DFT results

Compound	Symmetry	Functional	Result
cubic PdAg$_2$Sn	Fm-3m, cubic	DFT (PBE)	volume of the conventional unit cell (16 atoms) 294.7 Å³; volume per atom 18.42 Å³
Fe2PdPt6	C2/m	SevenNet-0 (machine-learned potential)	cell volume V (Z = 2) 265.7 Å³
trigonal In$_4$Ga$_2$As$_3$Sb$_3$	P3m1, trigonal	PET-MAD-S 1.6 (machine-learned potential)	conventional cell volume (Z = 1) 356.9 Å³
PdIn	Pm-3m	LAK	unit cell volume (Z = 1) 37.51 Å³
CaZn4O5	C2/m	hybrid DFT (HSE06)	cell volume V 210.6 Å³; number of atoms in the cell 20; volume per atom 10.53 Å³
trigonal TlAlPAs	P3m1, trigonal	DFT (PBEsol)	unit-cell volume 99.31 Å³; number of atoms in the cell 4
In3Ga3P3SbAs2	Cm	PET-OMAD-S (machine-learned potential)	volume of the unit cell (Z = 2) 598.1 Å³
tetragonal Sr$_2$RhCdN	P4/mmm, tetragonal	DFT (r2SCAN)	conventional cell volume (5 atoms) 114.4 Å³
monoclinic TeSe$_5$	C2, monoclinic	r2SCAN+rVV10	unit-cell volume 334.9 Å³; number of atoms in the cell 12
tetragonal Pd$_6$BiTe$_2$	I4mm, tetragonal	hybrid DFT (HSE06)	unit-cell volume (18 atoms) 352.2 Å³
ScAlO3	R3c	DFT (LDA)	cell volume V (hexagonal axes, Z = 6) 281.6 Å³; volume per atom 9.386 Å³
rhombohedral BaPdNiSi	R3m, rhombohedral	MACE-MPA-0 (machine-learned potential)	unit-cell volume (hexagonal axes, 12 atoms) 262.6 Å³
cubic Li$_2$MgIn	Fm-3m, cubic	DFT (r2SCAN)	unit-cell volume 297.4 Å³; number of atoms in the cell 16; volume per atom 18.59 Å³
orthorhombic Pd$_{13}$Bi$_3$	Amm2, orthorhombic	DFT (r2SCAN)	unit cell volume 535.4 Å³; number of formula units Z 2
monoclinic Mn$_2$B$_2$C$_{10}$O$_{11}$Br$_2$	C2/c, monoclinic	r2SCAN+rVV10	conventional cell volume (108 atoms) 1691 Å³
orthorhombic GaAlAs$_2$	Pmn2$_1$, orthorhombic	MACE-MPA-0+D3(BJ) (machine-learned potential)	unit-cell volume 182.5 Å³; number of atoms in the cell 8; volume per atom 22.81 Å³